1. M-YTaO$_4$ (C2/c): r2SCAN specific heat (300 K) 0.344 J/(g K)
2. hexagonal V$_3$Rh$_5$Pd (P6$_3$/mcm): r2SCAN occupation n_3d per V atom 3.7, V 3d-band center vs. E$_F$ (occupied states) -2.54 eV, occupation n_4d per Rh atom 8.3, Rh 4d-band center vs. E$_F$ (occupied states) -3.30 eV, occupation n_4d per Pd atom 9.2, Pd 4d-band center vs. E$_F$ (occupied states) -3.67 eV